DFT results

According to r2SCAN+rVV10, Y8P3I8 in P-3m1 (remark: the magnetic order is undecided) has a total spin moment of 1.75 μB/formula unit.
At the DFT-r2SCAN level, K₇LaIrTa₇O₂₄ in P1, triclinic shows a total magnetic moment of 0.00 μB per formula unit.
According to DFT-HSE06, the zirconium titanium tin oxide ZrTi₃Sn₄O₁₂ in I4mm, tetragonal has a net moment of 0.00 μB per formula unit.
According to r2SCAN+U, clinopyroxene CaMnGe₂O₆ has a total spin moment of 0.00 μB/formula unit.
At the PBE+U level, Mg3MnSi2O8 in P21/c (remark: another spin order may be lower) shows a magnetic moment of 5.00 μB/formula unit.
According to DFT-r2SCAN, the lithium calcium tin selenide Li₂CaSnSe₄ in I-42m, tetragonal has a magnetic moment per formula unit of 0.00 μB.
At the r2SCAN+SOC level, USbBi in P4/nmm (remark: other calculations of this phase find no net moment) shows a magnetic moment of 1.95 μB per formula unit.
According to r2SCAN+U, Cu3NiO6 in Cmmm has a magnetic moment of 2.06 μB/formula unit.
According to DFT (LDA), TiIrCoAl in F-43m (remark: other calculations of this phase find no net moment) has a total spin moment of 0.84 μB/formula unit.
According to r2SCAN+rVV10, the copper mercury gallium iodide CuHgGaI₆ in C2, monoclinic has a total magnetic moment of 0.00 μB per formula unit.
According to DFT-r2SCAN, Ho2TcH6 in Fm-3m (remark: 4f moments left out) has a magnetic moment of 0.37 μB per formula unit.
According to r2SCAN+U+rVV10, the cerium vanadium chloride CeVCl₆ in C2/m, monoclinic has a magnetic moment of 3.00 μB/formula unit.